Formula, Space group, System, Method, Remark, Result, experimental value
zircon-type lutetium vanadate (LuVO4), I41/amd, -, "r²SCAN, quasi-harmonic to first order, at constant pressure, with the electrons' part, if any", -, heat capacity at constant pressure at 300 K (r2SCAN) 111.6 J/(mol K), -
trigonal CuAsTeO6, P-31c, -, r²SCAN, -, hull distance 108 meV atom⁻¹; E_coh per atom 3.86 eV atom⁻¹; DOS at E_F 0.20 per eV per atom; band-structure Sommerfeld coefficient γ_band 4.23 mJ/(mol K²); density 5.92 g/cm3; ΔH_f (incl. SOC) -0.951 eV atom⁻¹, -
orthorhombic MnInCrO4, Imma, -, r²SCAN+U, -, C_v(50 K) 16.1 J/(mol K); C_v(100 K) 48.3 J/(mol K); C_v(200 K) 105.0 J/(mol K); C_v(298 K) 134.4 J/(mol K); C_v(600 K) 163.1 J/(mol K); C_v(1000 K) 170.1 J/(mol K), -
Sc3WMn8, P1, -, r²SCAN, -, hull distance 84 meV atom⁻¹; E_coh per atom 3.85 eV atom⁻¹; DOS at E_F 0.77 per eV per atom; band-structure Sommerfeld coefficient γ_band 21.7 mJ/(mol K²); density 6.62 g/cm3; ΔH_f (incl. SOC) -0.023 eV atom⁻¹, -
amorphous La48Hf44Zr8 oxide, -, -, r²SCAN+rVV10, a learned potential made the glass, vibrational entropy (300 K) 2.78 k_B per atom; zero-point energy per atom 58.7 meV atom⁻¹, -
tetragonal Mg2TiRh4Ga, P4/mmm, -, r²SCAN, -, hull distance 0.0 meV atom⁻¹; E_coh per atom 4.88 eV atom⁻¹; DOS at E_F 0.23 per eV per atom; band-structure Sommerfeld coefficient γ_band 4.32 mJ/(mol K²); density 8.47 g/cm3, -
triclinic C10H12Br2CuN4O2, P-1, -, r²SCAN+rVV10, -, lattice vibrational entropy at 50 K 59 J/(mol K); lattice vibrational entropy at 100 K 149 J/(mol K); lattice vibrational entropy at 200 K 291 J/(mol K); lattice vibrational entropy at 298 K 403 J/(mol K); lattice vibrational entropy at 600 K 688 J/(mol K); lattice vibrational entropy at 1000 K 970 J/(mol K), -
BaGa2Al, Pnma, -, r²SCAN, -, hull distance 26 meV atom⁻¹; E_coh per atom 3.29 eV atom⁻¹; DOS at E_F 0.38 per eV per atom; band-structure Sommerfeld coefficient γ_band 3.56 mJ/(mol K²); density 5.07 g/cm3, -
orthorhombic Y3Cu8Al3, Immm, -, r²SCAN, -, hull distance 61 meV atom⁻¹; E_coh per atom 4.19 eV atom⁻¹; DOS at E_F 0.49 per eV per atom; band-structure Sommerfeld coefficient γ_band 16.2 mJ/(mol K²); density 6.24 g/cm3, -
tetragonal Ta2MoGa, P4/mmm, -, r²SCAN, -, hull distance 92 meV atom⁻¹; E_coh per atom 6.30 eV atom⁻¹; DOS at E_F 0.62 per eV per atom; band-structure Sommerfeld coefficient γ_band 5.84 mJ/(mol K²); density 13.25 g/cm3; ΔH_f (incl. SOC) -0.213 eV atom⁻¹, -
tetragonal Cu5Al4, I4/mmm, -, r²SCAN, -, hull distance 74 meV atom⁻¹; E_coh per atom 3.92 eV atom⁻¹; DOS at E_F 0.30 per eV per atom; band-structure Sommerfeld coefficient γ_band 6.39 mJ/(mol K²); density 6.11 g/cm3, -
cubic CdRhNiSn, F-43m, -, PBEsol+DMFT, -, γ 6.636 mJ/(mol K²), -
CaTi2O4, Cmcm, -0.5% biaxial strain in the (001) plane, PBEsol+DMFT, -, γ 10.465 mJ/(mol K²), -
tetragonal RuCoCuAl, P4mm, shear strain of +3% between the [001] and [110] directions, PBEsol+DMFT, -, γ 19.116 mJ/(mol K²), -
tetragonal Sc5Cu4Ag, P4/mmm, -, r²SCAN, -, hull distance 2 meV atom⁻¹; E_coh per atom 4.13 eV atom⁻¹; DOS at E_F 0.64 per eV per atom; band-structure Sommerfeld coefficient γ_band 15.1 mJ/(mol K²); density 5.56 g/cm3, -
orthorhombic Ti2AgAu, Pmm2, superlattice with a 1 + 1 repeat, PBEsol+DMFT, -, γ 30.540 mJ/(mol K²), -
tetragonal NbMnNi2, P4/mmm, -, r²SCAN, -, hull distance 101 meV atom⁻¹; E_coh per atom 4.90 eV atom⁻¹; DOS at E_F 0.42 per eV per atom; band-structure Sommerfeld coefficient γ_band 3.92 mJ/(mol K²); density 8.71 g/cm3, -
tetragonal Mn9Au31, P4/m, -, r²SCAN, -, hull distance 6 meV atom⁻¹; E_coh per atom 3.59 eV atom⁻¹; DOS at E_F 0.31 per eV per atom; band-structure Sommerfeld coefficient γ_band 28.8 mJ/(mol K²); density 16.11 g/cm3; ΔH_f (incl. SOC) -0.222 eV atom⁻¹, -
orthorhombic Ti4Ga3Al, Pmmm, -, r²SCAN, -, hull distance 4 meV atom⁻¹; E_coh per atom 4.36 eV atom⁻¹; DOS at E_F 0.64 per eV per atom; band-structure Sommerfeld coefficient γ_band 12.08 mJ/(mol K²); density 5.70 g/cm3, -
rhombohedral Ta2W3Mo2, R-3m, -, PBEsol+DMFT, -, γ 6.776 mJ/(mol K²), -
monoclinic K2Pd2PaS4, C2/m, -, r²SCAN, -, hull distance 45 meV atom⁻¹; E_coh per atom 4.45 eV atom⁻¹; DOS at E_F 0.18 per eV per atom; band-structure Sommerfeld coefficient γ_band 3.78 mJ/(mol K²); density 5.23 g/cm3; ΔH_f (incl. SOC) -1.327 eV atom⁻¹, -
rock salt columbium carbide (NbC), -, -, "r²SCAN, harmonic", -, "upper-to-lower edge frequency ratio of the lowest phonon band gap (r2SCAN, 1 if no gap) 2.17; ZPVE (r²SCAN) 69.8 meV atom⁻¹; vibrational entropy S_vib at 298 K (r2SCAN) 36.4 J/(mol K)", "standard entropy 8.38 cal/(mol K) (NaCl type, 298 K)"
monoclinic La3AgAl, C2/m, -, r²SCAN, -, hull distance 36 meV atom⁻¹; E_coh per atom 3.92 eV atom⁻¹; DOS at E_F 0.88 per eV per atom; band-structure Sommerfeld coefficient γ_band 10.35 mJ/(mol K²); density 6.25 g/cm3, -
Co2CuAl4, R-3m, -, PBEsol+DMFT, -, γ 6.559 mJ/(mol K²), -
rhombohedral BaPd(PO4)2, R-3, -, r²SCAN, -, lattice vibrational entropy at 50 K 17 J/(mol K); lattice vibrational entropy at 100 K 56 J/(mol K); lattice vibrational entropy at 200 K 139 J/(mol K); lattice vibrational entropy at 298 K 210 J/(mol K); lattice vibrational entropy at 600 K 372 J/(mol K); lattice vibrational entropy at 1000 K 512 J/(mol K), -
Cu6Sn5 with 5/12 of the Cu sublattice occupied by Ni, -, -, r²SCAN, -, volume change on formation from the elements -9.07 %; ΔH_f -0.166 eV/atom; signed distance to the convex hull of competing phases (negative if stable) -0.018 eV/atom, -
cubic Sc2PtCu, Fm-3m, -, r²SCAN, -, hull distance 0.0 meV atom⁻¹; E_coh per atom 5.25 eV atom⁻¹; DOS at E_F 0.59 per eV per atom; band-structure Sommerfeld coefficient γ_band 5.60 mJ/(mol K²); density 8.36 g/cm3; ΔH_f (incl. SOC) -0.835 eV atom⁻¹, -
tetragonal Nb2CuSi2, P4/mbm, element: Cu, "r²SCAN, harmonic", -, "upper-to-lower edge frequency ratio of the lowest phonon band gap (r2SCAN, 1 if no gap) 1.13; ZPVE (r²SCAN) 42.9 meV atom⁻¹; vibrational entropy S_vib at 298 K (r2SCAN) 136.0 J/(mol K); r2SCAN Cu-projected mean phonon frequency ⟨ω⟩ 144 cm-1; mean force constant of Cu (r2SCAN) 84 N/m; 1D u_rms(Cu) at 0 K (r2SCAN) 0.0446 Å", -
monoclinic Ta5NbTe12, C2/m, -, r²SCAN+rVV10, -, hull distance 38 meV atom⁻¹; E_coh per atom 4.77 eV atom⁻¹; DOS at E_F 0.59 per eV per atom; band-structure Sommerfeld coefficient γ_band 25.2 mJ/(mol K²); density 8.49 g/cm3, -
HgCd3S4, Pmn21, -, r²SCAN+rVV10, -, C_v(50 K) 75.2 J/(mol K); C_v(100 K) 123.2 J/(mol K); C_v(200 K) 171.2 J/(mol K); C_v(298 K) 185.6 J/(mol K); C_v(600 K) 196.0 J/(mol K); C_v(1000 K) 198.4 J/(mol K), -
rhombohedral MnCr2VTe6, R3, -, r²SCAN+rVV10, -, hull distance 64 meV atom⁻¹; E_coh per atom 3.54 eV atom⁻¹; DOS at E_F 0.48 per eV per atom; band-structure Sommerfeld coefficient γ_band 11.2 mJ/(mol K²); density 6.38 g/cm3; ΔH_f (incl. SOC) -0.442 eV atom⁻¹, -
tetragonal YPd2Si2, I4/mmm, -, PET-OMAD-S (machine-learned potential), -, lowest zone-center optical phonon frequency (negative if imaginary) 107.6 cm-1; mean linear expansion coefficient α at 300 K 11.29 ppm/K; average Grüneisen parameter at 300 K 1.965; isobaric heat capacity at 300 K 116.15 J/(mol K); entropy S at T = 298.15 K 153.40 J/(mol K), -